We ran r2SCAN+U on MnZrO3 [R3c, no. 161] (temperature: 300, grain: 20) and found that its Γ_4ph/Γ_total of heat-carrying phonons at 300 K (r2SCAN+U, BTE) is 8.0 % and its thermal-conductivity-weighted median phonon mean free path Λ_50 at 300 K (Boltzmann transport, r2SCAN with Hubbard U) is 46.9 nm.